First-principles data

HSE06+D3(BJ) run on C14H14N4O6 (space group P-1), +3% strain along [100], no Poisson relaxation finished: computed E_g = 3.52 eV
GW (G0W0@r2SCAN) run on MgO4PdZn (space group Imma) finished: computed E_g = 2.49 eV
GGA-PBEsol run on KRbTe (space group P4/nmm) finished: computed E_g = 1.82 eV
PBEsol+DMFT run on 3R-moly disulfide (space group R3m), uniaxial strain ε = +2% along [1-100] finished: computed E_g = 0.94 eV
HSE run on GaO3Si (space group I41/a) finished: computed E_g = 4.37 eV
r2SCAN+D3(BJ) run on Cu2ZnGeS4 (CZGeS) (space group Ama2) finished: computed E_g = 0.73 eV; vs observed: Cu2ZnGeS4 (orthorhombic, Pmn21): band gap 2.0 eV
DD-r2SCANH run on titanium(IV) oxide(H) finished: computed E_g = 4.77 eV; vs observed: TiO2 (TiO2(B)): band gap 3.0 eV (n-type)
HISS run on Ta2Pd3Ru3Si4 (space group I4/mmm) finished: computed E_g = 0.00 eV
HSE run on CeRb2Se6Sm2 (space group C2/m) (remark: 4f levels left out) finished: computed E_g = 2.10 eV
HSE run on MoF3 (molybdenum(III) fluoride) (space group Pm-3m) finished: computed E_g = 4.06 eV
GGA-PBEsol run on MgPd4Sb3Sr2 (space group P-4m2), +3.6% (100) biaxial strain, out-of-plane dimension fixed finished: computed E_g = 0.00 eV
HSE run on MgPd6Au2 (space group P42/mnm) finished: computed E_g = 0.00 eV
HSE run on Ca15Ir4NiO24 (space group P2) finished: computed E_g = 1.27 eV
HSE run on MoSe8TiW2 (space group Pmm2) finished: computed E_g = 0.00 eV
r2SCAN+rVV10 run on P3RbZn4 (space group P4/mmm) finished: computed E_g = 0.48 eV
r²SCAN run on LiBaB3S6 (space group Cc) finished: computed E_g = 3.14 eV